a-SiO2/largely crystalline HfO2 stack with a dipole layer of 75% Gd/25% In oxide / r2SCAN (remark: a learned potential made the glass) / threshold shift -0.324 V / added thickness 2.597 Å / energy per cation from its crystalline oxide -0.034 eV